Calculated properties

formula	space group	method	R(450 nm) [%]	R(550 nm) [%]	R(633 nm) [%]	R(650 nm) [%]
Ge<sub>5</sub>AsTe<sub>4</sub>	I4/mmm, No. 139	r²SCAN+rVV10	79	78	80	81
Mg<sub>4</sub>NiRh<sub>3</sub>	R-3m, No. 166	r2SCAN	56	60	61	62
Ti<sub>3</sub>Cu<sub>4</sub>	I4/mmm, No. 139	r2SCAN	48	58	56	56
Ba2FeO4	I4/mmm	r²SCAN+U	21	21	18	18